| formula | symmetry | functional | share of the lattice thermal conductivity that is tunnelling between modes in HSE06 at 300 K [%] | ratio of the best direction's lattice thermal conductivity to the worst's at 300 K by the Boltzmann equation in HSE06 | lattice thermal conductivity in its worst direction at 300 K by the Boltzmann equation in HSE06 [W/(m K)] | mean width of the phonons, as a share of their frequency, in HSE06 at 300 K [%] | mean lattice thermal conductivity at 300 K by the Boltzmann equation in HSE06 [W/(m K)] |
|---|---|---|---|---|---|---|---|
| monoclinic Cu2CdSnSe3S | Cm | Boltzmann equation in the hybrid HSE06 | 2.06 | 1.18 | 4.59 | 4.1 | 4.98 |